Calculated properties

## NaSrAlH6 [F-43m, no. 216]
r²SCAN results
formation energy per atom: -0.39 eV atom⁻¹

## CsSrCaO6Br [R3, no. 146]
GGA-PBEsol results
remark: doubtful: two programs disagree under PBEsol
formation energy per atom: -1.39 eV atom⁻¹

## behierite (tantalum orthoborate)
HSE results
formation energy per atom: -2.80 eV atom⁻¹

## Hg2InGa4 [C2/m, no. 12]
r²SCAN results
remark: doubtful: it includes the strain energy of another functional's geometry
formation energy per atom: 0.12 eV atom⁻¹

## YNi2Sn [Fm-3m, no. 225]
r²SCAN results
formation energy per atom: -0.44 eV atom⁻¹

## CoNi3Be4 [Cmmm, no. 65]
r²SCAN results
formation energy per atom: -0.43 eV atom⁻¹

## BaSrZn [P4/mmm, no. 123]
r²SCAN results
formation energy per atom: -0.14 eV atom⁻¹

## PtSnSb2 [P-1, no. 2]
r2SCAN+rVV10 results
formation energy per atom: -0.40 eV atom⁻¹

## ScTiIr2 [Cmmm, no. 65]
MACE-MPA-0 (machine-learned potential) results
remark: doubtful: it relaxed to a cell whose proportions differ from the given one's by over 8%
formation energy per atom: -0.88 eV atom⁻¹

## La2YScSe6 [P21/c, no. 14]
r2SCAN+rVV10 results
formation energy per atom: -2.23 eV atom⁻¹

## Sr2ZnO3 [Pnma, no. 62]
r²SCAN results
formation energy per atom: -2.53 eV atom⁻¹

## Gd2SnRuO7 [Fd-3m, no. 227], random solid solution
r²SCAN results
formation energy per atom: -2.59 eV atom⁻¹